- As2O7Pd2 (C2/m): r2SCAN formation energy -0.90 eV/atom
- Rb3Sc2Br9 (P63/mmc): r2SCAN+rVV10 formation energy -2.02 eV/atom
- Ge2SeS (Pmc21): r2SCAN+rVV10 formation energy -0.24 eV/atom
- AlBe4Co (F-43m): LDA (remark: doubtful: it includes the strain energy of another functional's geometry) formation energy -0.38 eV/atom
- KAuI2 (potassium diiodoaurate(I)) (P6_3/mmc): MS2 (remark: doubtful: it includes the strain energy of another functional's geometry) formation energy -0.78 eV/atom
- NbI5 (niobium(V) iodide) (P-1): BLYP (remark: it relaxed far from the starting structure) formation energy -0.52 eV/atom; vs experiment: NbI5 (phase not stated): formation enthalpy -268.6 kJ/mol, or -0.464 eV/atom (298 K)
- Si4Sr3 (P4_2/mnm): r2SCAN formation energy -0.47 eV/atom
- Ti2PtGa (P4/mmm): r2SCAN formation energy -0.77 eV/atom